Computed values

W2MoGeSi5 [Cm]
functional: PBEsol
unit-cell volume: 244.6 Å³
number of atoms in the cell: 18